{"compound": "LaRhGe₂ (111) surface", "space_group": "Cmcm, No. 63", "method": "DFT (r2SCAN)", "γ_surf [J/m²]": 1.14}
{"compound": "zincblende aluminum arsenide (110) surface", "space_group": "F-43m, No. 216", "system": "22.3 Å slab", "method": "DFT-PBE", "γ_surf [J/m²]": 0.71}
{"compound": "Ta₂NbC₃ (10-10) surface", "space_group": "P-3m1, No. 164", "system": "8.2 Å slab", "method": "DFT (r2SCAN)", "γ_surf [J/m²]": 3.38}
{"compound": "alpha-molybdenum disilicide (101) surface", "method": "DFT-PBE", "γ_surf [J/m²]": 2.19}
{"compound": "silicon carbide (010) surface", "space_group": "Cm, No. 8", "system": "5.6 Å slab", "method": "MACE-MPA-0 (machine-learned potential)", "γ_surf [J/m²]": 0.80, "measured": "SiC (phase not stated): mean surface energy = 2.8 J/m² (ceramic)"}
{"compound": "SrPt₂Ge₂ (103) surface", "space_group": "I4/mmm, No. 139", "method": "DFT-PBE", "γ_surf [J/m²]": 0.61}
{"compound": "BiBrCl₆ (001) surface", "space_group": "C2, No. 5", "method": "vdW-DF3-opt2", "γ_surf [J/m²]": 0.08}
{"compound": "Y₂Os (100) surface", "space_group": "I4/mcm, No. 140", "method": "DFT-PBE", "γ_surf [J/m²]": 0.99}
{"compound": "YRh2Ge2", "space_group": "I4/mmm", "system": "(114) surface", "method": "DFT (r2SCAN)", "γ_surf [J/m²]": 1.49}
{"compound": "lithium iron arsenide (100) surface", "space_group": "P4/nmm, No. 129", "system": "7.6 Å slab", "method": "MACE-MPA-0 (machine-learned potential)", "γ_surf [J/m²]": 1.03}
{"compound": "SrCa₅ (100) surface", "space_group": "C2/m, No. 12", "system": "6.5 Å slab", "method": "DFT-PBEsol", "remark": "doubtful: it includes the strain energy of another functional's geometry", "γ_surf [J/m²]": 0.56}
{"compound": "LiOsO3", "space_group": "R-3c", "system": "(11-20) surface, 5.1 Å film", "method": "r²SCAN+rVV10", "γ_surf [J/m²]": 1.62}
{"compound": "CdHfAs₂O₈ (100) surface", "space_group": "I-4m2, No. 119", "system": "6.9 Å slab", "method": "DFT-PBEsol", "γ_surf [J/m²]": 0.50}
{"compound": "SrLa₄Ti₄O₁₅ (11-20) surface", "space_group": "P-3c1, No. 165", "method": "DFT (r2SCAN)", "γ_surf [J/m²]": 1.16}
{"compound": "lithium nitride hydride (110) surface", "space_group": "I4₁/a, No. 88", "system": "8.5 Å slab", "method": "LAK", "remark": "doubtful: it includes the strain energy of another functional's geometry", "γ_surf [J/m²]": 0.84}
{"compound": "LaMg₃ (311) surface", "space_group": "Fm-3m, No. 225", "method": "r²SCAN+rVV10", "γ_surf [J/m²]": 1.05}